Computed values

| crystal | symmetry | case | method | remark | result | measured |
|---|---|---|---|---|---|---|
| NbNiPd | I4mm | - | PBEsol | doubtful: differences from other cells or methods may come from unequal k-meshes, smearings or other settings | lowest optical phonon frequency at Γ (imaginary shown as negative) 160.9 cm⁻¹ | - |
| Ba2BiSe4 | Pbam | - | r²SCAN+rVV10 | - | interband ε_2 at 0.5 eV 12; interband ε_2 at 0.75 eV 12; interband ε_2 at 1 eV 7.7; interband ε_2 at 1.25 eV 4.2; interband ε_2 at 1.5 eV 1.8; interband ε_2 at 2 eV 1.2 | - |
| InPRb2 | Amm2 | - | HSE06 | - | computed band gap 0.69 eV | - |
| Co2CuNi4 | R-3m | - | r²SCAN | - | compression modulus 211 GPa | - |
| Ca3I2LaS3Se2Y2 | R3m | - | r²SCAN+rVV10 | - | computed band gap 0.00 eV | - |
| K4Dy3PuS8 | R-3m | - | r²SCAN+rVV10 | - | shortest Dy–S distance 2.75 Å; shortest Pu–S distance 2.80 Å; shortest K–S distance 3.14 Å | - |
| C11b CuZr2 | - | - | r²SCAN+rVV10 | - | computed band gap 0.00 eV | band gap = 0 eV (a metal, no gap) |
| matlockite-type ClFSr | P4/nmm | electrons | HSE06+SOC | - | thermopower S with 1e+18 carriers/cm³ at 900 K -569 μV/K; thermopower S with 1e+19 carriers/cm³ at 900 K -372 μV/K; thermopower S with 1e+20 carriers/cm³ at 900 K -189 μV/K | - |
| Mg8ZnN6 | P63/mcm | - | HSE06 | - | cell volume per atom 12.4 Å^3/atom | - |
| ErSi | Cmcm | - | r²SCAN | - | Er 5d PDOS per atom integrated over occupied states 2.2; centre of gravity of the occupied Er 5d states with respect to the Fermi energy -2.30 eV; Si 3p PDOS per atom integrated over occupied states 2.9; centre of gravity of the occupied Si 3p states with respect to the Fermi energy -3.16 eV | - |
| AlLa4NSb | Cmcm | - | r²SCAN+rVV10 | - | ρ_calc 5.84 g/cm³ | - |
| CuRh2Zr3 | Cmmm | - | r²SCAN | - | reflectivity at 450 nm 33 %; reflectivity at 550 nm 49 %; reflectivity at 633 nm 63 %; reflectivity at 650 nm 65 % | - |
| Pd2RuTa | P4/mmm | Hf_Ta, 1 in 8 | vdW-DF3-opt1 | - | DOS near E_F (about ±0.4 eV) 0.700 states/eV per atom | - |
| AuCu6Zn12 | R-3 | - | r²SCAN | - | L* 87; colour parameter a* 1; b* value 1; C* 1 | - |
| KLaTe2 | R-3m | interstitial K | DD-RSH-CAM | - | (+1/0) defect level above the top of the valence band 2.49 eV; (+1/0) defect level below the bottom of the conduction band 0.06 eV | - |
| CrK2S4 | Pnma | - | r²SCAN+rVV10 | - | energy above hull (E_hull) 110 meV atom⁻¹; cohesive energy of the solid 3.54 eV atom⁻¹; ρ_calc 2.42 g/cm³ | - |
| tetragonal FeSi2 | - | Os_Fe, 1 in 8 | r²SCAN+rVV10 | - | substitution energy E_sub 0.34 eV | - |
| Sc3PdCu2In3 | P-62m | - | r²SCAN | - | Sc 3d PDOS at E_F (states/eV/Sc atom) 0.82; Pd 4d PDOS at E_F (states/eV/Pd atom) 0.13; Cu 3d PDOS at E_F (states/eV/Cu atom) 0.081; In 5s PDOS at E_F (states/eV/In atom) 0.023; In 5p PDOS at E_F (states/eV/In atom) 0.32 | - |
| Mo3S6Te2W | P-6m2 | at 300 K | r²SCAN+rVV10 | - | median phonon MFP for thermal transport 170 nm; median v_g of heat-carrying phonons 3.0 km/s; κ-weighted median phonon relaxation time 38 ps | - |
| Fe2Mn13 | P-1 | - | r²SCAN | - | net magnetization 0.00 Bohr magnetons per atom | - |
| Ag2AsRbS4 | I222 | - | r²SCAN+rVV10 | - | effective hole mass parallel to a 0.42 m_e; hole eff. mass (b direction) 0.47 m_e; hole effective mass along [001] 0.68 m_e | - |
| Ge3Mn5 | C2/c | - | r²SCAN | - | mean atoms-in-molecules (AIM) charge on Mn 0.49 e; mean atoms-in-molecules (AIM) charge on Ge -0.82 e | - |
| NaS2 | I-42d | Cl_S, site 16e at 0.03 0.25 0.3 | HSE06 | further charges may be stable | (0/−1) defect level above the top of the valence band 1.35 eV; (0/−1) defect level below the bottom of the conduction band 1.74 eV | - |
| Cl6CsInNb | C2/c | - | r²SCAN+rVV10 | - | m_n* at 4° to the bc-plane normal 2.5 m_e; m_e* at 4° from c 12 m_e; effective electron mass in the b direction 25 m_e | - |
| BiO2Y2 | I4/mmm | +4.5% uniaxial strain along [100], other dimensions held | PET-OMat-S (machine-learned potential) | - | E_strain 16.31 meV atom⁻¹; longitudinal stress in uniaxial tension (+) or compression (−) 5.644 GPa | - |
| AuBaSb | I4_1md | - | r²SCAN+rVV10 | - | Ba 5d PDOS at E_F (states/eV/Ba atom) 0.022; Au 5d PDOS at E_F (states/eV/Au atom) 0.015; Sb 5s PDOS at E_F (states/eV/Sb atom) 0.001; Sb 5p PDOS at E_F (states/eV/Sb atom) 0.059 | - |
| MgTe2Zn | Pnma | - | N12-SX | - | computed band gap 2.61 eV | - |
| Ga16O29V2 | P321 | - | HSE06 | - | computed band gap 4.77 eV | - |
| CrCs2H6Li | P-3m1 | spins ferromagnetic | ωB97X | - | computed band gap 9.54 eV | - |
| CsKSb2Sn2 | P3m1 | temperature: 300, bands: hse06, carriers: electrons, doping: 19 | phonons at Γ and the response to a field (r²SCAN+rVV10) | - | relative permittivity ε_r (static, AMSET input) 12.0; effective phonon energy for polar optical scattering 13 meV | - |
| AuCu3-type Bi3La | - | - | r²SCAN+rVV10 | - | L* 86; colour parameter a* 3; b* value 3; C* 4 | - |
| NiFeV4O12 | C2 | - | HSE06 | - | computed smallest valence-to-conduction band separation at the same k-point 1.82 eV | - |